LuMn2Al4 intermetallic [I4/mmm] by r²SCAN -> E_f -0.3 eV atom⁻¹
CeRhSn [P-62m] by r²SCAN -> E_f -0.9 eV atom⁻¹
Zr8C5O4 [Immm] by r²SCAN -> E_f -1.9 eV atom⁻¹
Fe2Rh [I4/mmm] by r²SCAN -> E_f -0.2 eV atom⁻¹
Li6NIBr2 [C2/m] by r²SCAN -> E_f -1.2 eV atom⁻¹
tungsten rhenium sulfide W18ReS35 [P3m1] by r2SCAN+rVV10 -> E_f -0.8 eV atom⁻¹
zirconium palladium antimonide Zr2PdSb [P2_1/m] by r²SCAN -> E_f -0.7 eV atom⁻¹
YScGeO5 [C2/c] by MACE-MPA-0 (machine-learned potential) -> E_f -3.0 eV atom⁻¹
Ag2CdGeTe2Se2 [C2] by r2SCAN+rVV10 -> E_f -0.2 eV atom⁻¹
hafnium nickel antimonide Hf3NiSb7 [Pnma] by r²SCAN -> E_f -0.4 eV atom⁻¹
Sr2H2IBr [P4mm] by r2SCAN+rVV10 -> E_f -1.5 eV atom⁻¹
Sc2MgTiB4N2 [R3m] by r²SCAN -> E_f -1.1 eV atom⁻¹